Calculated properties

FeIr6Cu (P4/mmm) by r2SCAN meta-GGA (remark: doubtful; without LO-TO splitting) => ω_max(Γ) 219 cm⁻¹
IrPtSn₄ (#123), under biaxial strain of +1.6% in the (001) plane, other dimensions fixed by PET-OMat-S (machine-learned potential) (remark: without LO-TO splitting) => ω_max(Γ) 156 cm⁻¹